ErAs (100) [Fm-3m]/ZnTe (100) [F-43m] interface by r2SCAN+rVV10 (remark: this method failed a lab check: work of separation) → work of separation 0.64 J m⁻²
(11-2) Cu6Au3Si surface (C2/m) by r²SCAN → E_surf 1.22 J m⁻²
Sc6Sn2SiTe3 (C2/m), at 0.5 GPa by HSEsol+SOC → computed energy gap 0.00 eV
Cs10PdP4S16 (P4_2/mmc) by r2SCAN+rVV10 → energy above the hull (EAH) 0.0 meV atom⁻¹, cohesive energy Ec 3.59 eV per atom, mass density 3.48 g/cm3